DFT results

r2SCAN+rVV10 predicts that SrLa2SnO (P4/mmm) has a N(EF) with SOC of 0.67 per eV per atom.
DFT-r2SCAN gives PbNb5Se8 (C2/m) a N(EF) with SOC of 0.31 per eV per atom.
DFT-r2SCAN predicts that VFeIrAl (F-43m) has a N(EF) with SOC of 0.39 per eV per atom and a cohesion energy calculated with SO coupling of 5.37 eV/atom.
r2SCAN+rVV10 predicts that CsTl2Sb (Cmcm) has a N(EF) with SOC of 0.14 per eV per atom.
DFT-r2SCAN gives Hf2Co3Ga4 (Fmmm) a N(EF) with SOC of 0.54 per eV per atom.
DFT-r2SCAN predicts that Sc4PtZn3 (Pmmm) has a N(EF) with SOC of 0.57 per eV per atom and a cohesion energy calculated with SO coupling of 3.85 eV/atom.
DFT-r2SCAN gives Ta2Ru5ZnB2 (P4/mbm) a N(EF) with SOC of 0.47 per eV per atom and a cohesion energy calculated with SO coupling of 6.44 eV/atom.
DFT-r2SCAN predicts that RhAu2In2Bi2 (C2/m) has a N(EF) with SOC of 0.41 per eV per atom.
DFT-r2SCAN gives Ir3PtGe4 (Pm) a N(EF) with SOC of 0.32 per eV per atom.
DFT-r2SCAN gives IrCuAu (P4/nmm) a N(EF) with SOC of 0.41 per eV per atom.
r2SCAN+U+rVV10 gives MnSe2I12 (C2/m) a N(EF) with SOC of 0.34 per eV per atom.
DFT-r2SCAN predicts that Hf2MnPt (P4/mmm) has a N(EF) with SOC of 0.40 per eV per atom and a cohesion energy calculated with SO coupling of 5.71 eV/atom.